Computed values

GFN1-xTB (tight binding) run on SbAl7As8 (#25) finished: cell volume per atom = 22.5 Å^3/atom
rev-vdW-DF2 run on TiRuBr6 (P-31m), +0.5% biaxial strain in the (0001) plane finished: cell volume per atom = 27.3 Å^3/atom
DFT (r2SCAN) run on Ge5C (#164) finished: cell volume per atom = 19.1 Å^3/atom
DFT (PBEsol) run on Ga3Al2AsBi4 (#44) finished: cell volume per atom = 29.8 Å^3/atom
DFT (r2SCAN) run on Sc8As4S3 (#12) finished: cell volume per atom = 20.1 Å^3/atom
DFT (r2SCAN) run on Y2PtAuAl4 (Amm2) finished: cell volume per atom = 19.1 Å^3/atom
DFT (r2SCAN) run on SrCaRhGa (#160) finished: cell volume per atom = 30.7 Å^3/atom
DFT (r2SCAN) run on Ru4LiGaGe2 (#123) finished: cell volume per atom = 13.1 Å^3/atom
DFT (r2SCAN) run on Pd9Bi2Sb (#123) finished: cell volume per atom = 16.9 Å^3/atom
HISS run on Ba4MgSn (P4/mmm) finished: cell volume per atom = 49.4 Å^3/atom
DFT (r2SCAN) run on NaSm3GeS7 (#173) finished: cell volume per atom = 21.6 Å^3/atom
DFT (LDA) run on NaLiSrSiO4 (#82) finished: cell volume per atom = 11.4 Å^3/atom
SCAN run on KHS (potassium hydrosulfide) (#107) finished: cell volume per atom = 24.9 Å^3/atom
r2SCAN+U run on Sr4Nb3VO12 (#229) finished: cell volume per atom = 12.9 Å^3/atom
DFT (r2SCAN) run on Zr2RuIn (P4/mmm), at 8 GPa finished: cell volume per atom = 18.8 Å^3/atom
DFT (r2SCAN) run on Ti5FeRu4 (#123) finished: cell volume per atom = 14.2 Å^3/atom